Within r2SCAN, InGaWO6 (space group P-31c, trigonal) is found to have a high-frequency dielectric constant of 4.92, an ionic contribution to the dielectric constant of 24.1, an optical refractive index of 2.22, a linear birefringence of 0.188, a R (below E_g) of 0.143 and an α_e of 13.8 Å³ per formula unit.

Within r2SCAN+rVV10, Na2SrCeBr8 (space group P2/m, monoclinic) is found to have a closest Ce–Br contact distance of 2.78 angstrom, a closest Na–Br contact distance of 2.83 angstrom and a closest Sr–Br contact distance of 2.92 angstrom.